Computed values

Q: What does r²SCAN give for NbVSi4 in P2?
A: The cell volume V (18 atoms) is 244.8 Å³.

Task: estimate the GFN1-xTB (tight binding) result for GaN in P6_3/mmc.
Answer: cell volume 45.18 Å³ and number of atoms in the cell 4

Q: What does r²SCAN give for YSeO3F in P21/m?
A: The unit cell volume is 200.9 Å³ and the number of atoms in the cell is 12.

Q: What does r2SCAN+U+rVV10 give for LaVF7 in P2_1?
A: The cell volume is 257.6 Å³ and the number of atoms in the cell is 18.